According to DFT (r2SCAN), MnFeSe2 (P-4m2) has a unit cell volume (4 atoms) of 100.4 Å³ and a volume per atom of 25.09 Å³.
According to HSE06+D3, Rb2LiGaAs2 (Ibam) has a unit cell volume (Z = 4) of 597.6 Å³.
At the PET-OMat-S (machine-learned potential) level, Hf4RuRh (P4/mmm) shows a unit cell volume of 112.0 Å³ and a number of atoms in the cell of 6.
At the DFT (r2SCAN) level, ScGaO2 (P21/c) shows a conventional cell volume (Z = 20) of 1051 Å³.
According to DFT (LDA), GeSb4STe6 (P-3m1) has a volume of the conventional unit cell (Z = 1) of 345.0 Å³.
According to rigid-ion Morse (force field), Ba2SrZr2SnO9 (P3m1) has a unit cell volume of 215.6 Å³ and a number of atoms in the cell of 15.
According to GAM, V8O (P42/mnm) has a volume of the unit cell (18 atoms) of 228.6 Å³.
At the DFT-PBEsol level, Rb2Cu2Cl3Br3 (Cm) shows a volume of the conventional unit cell (20 atoms) of 514.3 Å³ and a volume per atom of 25.71 Å³.
According to DFT (r2SCAN), MgHg2Te3 (Cmc21) has a volume of the unit cell of 838.2 Å³, a number of atoms in the cell of 24 and a volume per atom of 34.92 Å³.
According to DFT (r2SCAN), YUSe5 (P42mc) has a volume of the unit cell (14 atoms) of 321.7 Å³ and a volume per atom of 22.98 Å³.
At the DFT-PBE level, U3Pt3Sb4 (I-43d) shows a unit cell volume (40 atoms) of 929.6 Å³.
At the DFT (r2SCAN) level, Ta2WSn (P4/nmm) shows a cell volume of 149.3 Å³, a number of atoms in the cell of 8 and a volume per atom of 18.66 Å³.
At the DFT (r2SCAN) level, TaNb4C4 (Cm) shows a unit cell volume (Z = 4) of 442.4 Å³ and a volume per atom of 12.29 Å³.
According to Stillinger-Weber (force field), ZnHg3Se4 (Amm2) has a cell volume of 462.6 Å³, a number of atoms in the cell of 16 and a volume per atom of 28.91 Å³.
At the DFT-PBEsol level, CuBS2 (P21) shows a cell volume V of 121.3 Å³, a number of formula units Z of 2 and a volume per atom of 15.16 Å³.
According to HSE06+D3(BJ), CaMgAsCl (R-3m) has a unit-cell volume (hexagonal axes, 24 atoms) of 562.7 Å³ and a volume per atom of 23.44 Å³.